crystal, symmetry, method, result
Sc2GeN, P63/mmc, r²SCAN+rVV10, unit cell volume 121.8 Å³; number of atoms in the cell 8
Ba2Pt2Ge, Fdd2, GGA-PBE, unit cell volume 1061 Å³; number of atoms in the cell 40
GeSc4Te7, P-3m1, rev-vdW-DF2, unit cell volume (12 atoms) 350.5 Å³
Pb2ZrTiO6, P4/mmm, DFT-LDA, unit cell volume 128.9 Å³; number of atoms in the cell 10
Hf6AlP2, Fddd, r²SCAN+rVV10, unit cell volume 2637 Å³; number of formula units Z 16
Na2MgGeO4, Pc, r²SCAN, unit cell volume 213.4 Å³; number of formula units Z 2
KCoO2, P63/mmc, PET-OMat-S (machine-learned potential), unit cell volume 91.12 Å³; number of atoms in the cell 8; volume per atom 11.39 Å³
Ti4As3, I-43d, GGA-PBEsol, unit cell volume (28 atoms) 437.6 Å³